Calculated properties

tetragonal Cu1 Li1 O2 (space group I41/a) / r²SCAN+U / cell volume V: 292.5 Å³ / number of formula units Z: 8 / volume per atom: 9.140 Å³